{"compound": "tetragonal CoFe4V5", "space_group": "P4/mmm", "method": "DFT-r2SCAN", "formation energy from the elements [eV per atom]": -0.1}
{"compound": "tetragonal AlCd2LiTe4", "space_group": "I-42m", "method": "DFT-r2SCAN", "formation energy from the elements [eV per atom]": -0.7}
{"compound": "rhombohedral Al2CuFe2", "space_group": "R-3m", "method": "DFT-r2SCAN", "formation energy from the elements [eV per atom]": -0.2}
{"compound": "tetragonal Al2IrV", "space_group": "P4/mmm", "method": "DFT-r2SCAN", "formation energy from the elements [eV per atom]": -0.6}
{"compound": "CaLi4P2", "space_group": "R-3m", "method": "MS2", "remark": "doubtful: it includes the strain energy of another functional's geometry", "formation energy from the elements [eV per atom]": -0.9}
{"compound": "ZrTi2Al2", "space_group": "P4/mbm", "method": "DFT-r2SCAN", "formation energy from the elements [eV per atom]": -0.4}
{"compound": "Fe3O2F4", "space_group": "C2/m", "method": "r²SCAN+U", "formation energy from the elements [eV per atom]": -2.2}
{"compound": "Sr3Ni2O5", "space_group": "Cmmm", "method": "DFT-r2SCAN", "formation energy from the elements [eV per atom]": -2.2}